## θ-Ni2Si (P63/mmc)
LDA results
unit cell volume (6 atoms): 62.28 Å³

## Zn4TaNbO9 (No. 158)
MACE-MPA-0 (machine-learned potential) results
unit cell volume (Z = 2): 344.8 Å³

## In3AsP2 (No. 9)
r²SCAN+rVV10 results
unit cell volume (Z = 4): 631.8 Å³

## Ba3P2S8 (No. 14)
r²SCAN+rVV10 results
unit cell volume (Z = 4): 1333 Å³
volume per atom: 25.63 Å³